Computed values

| Compound | Symmetry | Method | Hole effective mass along the b axis [mₑ] | Hole mass parallel to the c-axis [mₑ] | m*h,a [mₑ] |
|---|---|---|---|---|---|
| orthorhombic ZnSr2O3 | Immm, No. 71 | DFT (r2SCAN) | 0.91 | 5.9 | 13 |